Task: estimate the r2SCAN with HSE06 band edges result for Ca on Mo's site in scheelite-type CaMoO4 [I41/a] (in the growth that favours it most).
Answer: E$_f$(q = -2, E$_F$ = E$_{VBM}$) 10.13 eV, E$_f$(q = -3, E$_F$ = E$_{VBM}$) 13.32 eV and E$_f$(q = -4, E$_F$ = E$_{VBM}$) 16.20 eV